| compound | space group | functional | r2SCAN plasma frequency [eV] |
|---|---|---|---|
| VW | Cmmm | the bands' velocities (r2SCAN, with PBEsol's spin-orbit correction) | 6.94 |